- CaCrMnP2 [I-4m2]: SCAN+rVV10 net magnetic moment μ 0.7 Bohr magnetons per atom